Calculated properties

orthorhombic La2NiCu3 (Pmm2) / BEEF-vdW / E_form: -0.29 eV atom⁻¹
monoclinic C10H12Cl2CuO6 (C2/c) / r2SCAN+rVV10 / E_form: -0.44 eV atom⁻¹
tetragonal AgGaSiSe4 (I-4), Ag_Ga defect / r2SCAN+rVV10 with HSE06 band edges (remark: further charges may be stable) / ZPL position for electron capture by a center of charge -1: 1.38 eV / lattice reorganization energy λ (e⁻ capture, initial q = -1): 0.11 eV / Eem (radiative e⁻ capture, initial charge -1): 1.27 eV / emission linewidth at 300 K for electron capture by the -1 charge state: 0.17 eV
C3H9AsN6O4 (P-1) / r2SCAN+rVV10 / atomic volume: 9.4 Å³/atom
trigonal BaCa2MgSi2O8 (P-3), V_Mg defect, growth conditions giving the lowest defect formation energy / r2SCAN with HSE06 band edges / formation energy for EF in the middle of the band gap: 0.07 eV
perovskite LaNiO3 (R-3c) / r2SCAN+U / absolute value of eQV_zz/h at the nickel nucleus: 1.34 MHz / highest ν_NQR(Ni): 0.670 MHz / electric field gradient Vzz at O: 11.7 ×10²¹ V/m² / asymmetry parameter of the electric field gradient at O: 0.02 / absolute value of eQV_zz/h at the oxygen nucleus: 7.21 MHz / highest ν_NQR(O): 2.16 MHz
SrHfZn4 (P6/mmm) / r²SCAN / modulus of rigidity (G): 43.9 GPa / E: 108 GPa / Poisson coefficient: 0.23 / crystal density: 7.14 g/cc / bulk modulus under hydrostatic loading: 66.0 GPa / elastic anisotropy index Aᵁ: 0.79
Ac2AsH2Cl (P-3m1) / r²SCAN / mean Bader effective charge QB of Ac: 1.97 e / mean Bader effective charge QB of As: -1.72 e / mean Bader effective charge QB of H: -0.69 e / mean Bader effective charge QB of Cl: -0.84 e
hexagonal ZrAuCu4 (P6/mmm) / PBEsol / C33: 191.2 GPa / C44: 46.82 GPa / Poisson's ratio from the Hill-averaged bulk and shear moduli: 0.349 / polycrystalline longitudinal sound velocity: 4.579 km/s / S-wave velocity of the polycrystalline material: 2.205 km/s / Debye temperature (elastic): 304.6 K
orthorhombic KRbTiCl5 (Pmmm), superlattice with 1/1 periodicity / PBEsol+DMFT (remark: doubtful: the run may have ended in a false, metastable or unconverged electronic or spin state) / calculated VBM–CBM gap: 0.41 eV
C10H8O2 (P-1) / r2SCAN+rVV10 / shortest C–H distance: 1.08 Å / shortest C–O distance: 1.20 Å
rhombohedral Ga4Bi3As (R3m) / r2SCAN+rVV10 / DOS at the Fermi level (SOC included): 0.05 per eV per atom
triclinic C22H20F12HgN4P2 (P-1) / r2SCAN+rVV10 / mean N Bader volume: 11.2 Å3 / mean H Bader volume: 5.9 Å3 / mean Hg Bader volume: 21.5 Å3 / mean C Bader volume: 9.9 Å3 / mean P Bader volume: 2.1 Å3 / mean F Bader volume: 14.5 Å3
orthorhombic Sc3MgAl (Cmcm) / r²SCAN / mean Bader effective charge QB of Sc: 0.97 e / mean Bader effective charge QB of Mg: 0.53 e / mean Bader effective charge QB of Al: -3.08 e
tetragonal Lu2MgGe2 (P4/mbm), p-type transport / r2SCAN+SOC (remark: The undoped crystal's own electrons and holes change the coefficient by 10 μV/K or more up to 10²¹ per cm³ at 300 K, up to 10²¹ at 600 K and up to 10²¹ at 900 K, and the second set's often at heavier doping and lower temperature too. Those values hang on the overlap, and on giving electrons and holes the same relaxation time. r2SCAN can close a real gap. HSE06 gives these bands no gap) / Seebeck coefficient (1e+18 cm⁻³ doping, 600 K): 5 μV/K / Seebeck coefficient (1e+19 cm⁻³ doping, 600 K): 5 μV/K / Seebeck coefficient (1e+20 cm⁻³ doping, 600 K): 5 μV/K / Seebeck coefficient (1e+21 cm⁻³ doping, 600 K): 3 μV/K
Er2Ru2O7 (Fd-3m), at 600 K / r²SCAN / third-order anharmonic force in classically sampled thermal configurations as a percent of the harmonic force: 19 / percent of heat-carrying phonon scattering due to four-phonon processes: 18 / Wigner coherence term as a percentage of total κL: 27
Sr2WO5 (Pnma), electrons / r2SCAN+SOC / maximum power factor divided by relaxation time at 300 K: 19 ×10¹⁰ W/(m K² s) / maximum power factor divided by relaxation time at 600 K: 27 ×10¹⁰ W/(m K² s) / maximum power factor divided by relaxation time at 900 K: 29 ×10¹⁰ W/(m K² s)
monoclinic Li4SeO5 (C2/c), Fe_Li defect, Wyckoff position 8f (0.2, 0.34, 0.15) / r2SCAN with HSE06 band edges (remark: further charges may be stable) / (2+/+) thermodynamic transition level above the valence band edge: 1.78 eV / (2+/+) thermodynamic transition level below the conduction band edge: 3.02 eV / (+/-) thermodynamic transition level above the valence band edge: 3.27 eV / (+/-) thermodynamic transition level below the conduction band edge: 1.54 eV
rhombohedral Sc4Zn3Al (R-3m) / r²SCAN / ε2 at 3 eV excluding the intraband (Drude) term: 13 / ε2 at 5 eV excluding the intraband (Drude) term: 7.6
orthorhombic CaMg3O4 (Pmmm) / r²SCAN / energy above the hull (EAH): 101 meV/atom / cohesive energy per atom: 5.26 eV atom⁻¹ / crystal density: 3.49 g/cc
monoclinic Cs4IrO4 (C2/m) / r²SCAN / conduction-band effective mass along b: 2.4 m₀ / electron effective mass along c: 5.9 m₀
hexagonal ZrAuAl (P63/mmc), under uniaxial strain of +3% in the [11-20] direction / r²SCAN / lowest optical-branch frequency at the BZ center (negative for an imaginary mode): -68.53 cm^-1
trigonal HfZr3Pb2As2 (P-3m1), ordering with P-3m1 symmetry, 0% of pairs unlike / r²SCAN / crystal density: 9.269 g/cc / average nearest-neighbor distance ⟨dNN⟩: 2.758 Å / lattice constant a: 3.843 Å / lattice constant c: 28.48 Å
monoclinic C4H14Br2CoN2O6 (P21/c), lattice parameters set to C4H14Cl2CoN2O6 values / r²SCAN / lowest optical-branch frequency at the BZ center (negative for an imaginary mode): 35.26 cm^-1
wolframite-type scandium niobate(011) (P2/c), O-terminated, with Sc beneath / r²SCAN / direction-averaged surface stress (tensile positive): 0.8 N/m
tetragonal Dy5Ni2Sb (I4/mcm) / r²SCAN / worst-axis ρ0λ: 28.6 ×10⁻¹⁶ Ω m²
melt-quenched amorphous Ti50Cu29B21 / r²SCAN (remark: a learned potential made the glass) / volumetric mass density: 5.66 g/cc
BaGa2Te4 (I422) / r2SCAN+rVV10 / ab-plane effective electron mass: 0.25 m₀ / electron effective mass along c: 0.24 m₀
YPdSb (P63mc) / r2SCAN+rVV10 / net magnetic moment μ: 0.00 Bohr magnetons per atom
YCu2InO4 (P-3m1) / r2SCAN+SOC (remark: The undoped crystal's own electrons and holes change the coefficient by 10 μV/K or more up to 10¹⁸ per cm³ at 600 K and up to 10¹⁹ at 900 K, and the second set's often at heavier doping and lower temperature too. Those values, of which some even have their sign reversed, hang on the gap, and on giving electrons and holes the same relaxation time. r2SCAN usually makes a gap too narrow. HSE06 gives these bands a gap of 1.89 eV) / undoped Seebeck coefficient at 600 K: -484 μV/K / undoped Seebeck coefficient at 900 K: -315 μV/K
La11Mg9Co4 (Cmmm) / r²SCAN / cobalt site moment: 1.55 Bohr magnetons
rhombohedral LaPdCuZn (R3m) / HSE06 / DOS near EF (about ±0.2 eV): 0.471 states/eV per atom / average Fermi velocity: 6.001 10⁵ m/s